Task: estimate the r²SCAN+rVV10 result for La3AsP2 in I4/mmm.
Answer: energy above hull 5 meV/atom, cohesive energy 5.63 eV/atom, states at Fermi level 0.019 per eV per atom, unenhanced Sommerfeld coefficient 0.24 mJ/(mol K²) and density 5.42 g/cm³